Sr$_5$SnSe$_6$ [C2/m]; GGA-PBEsol; volume of the unit cell: 706.1 Å³; number of atoms in the cell: 24
WMoO$_6$ [P4/mmm]; r2SCAN meta-GGA; volume of the unit cell: 109.8 Å³; number of formula units Z: 1; volume per atom: 13.73 Å³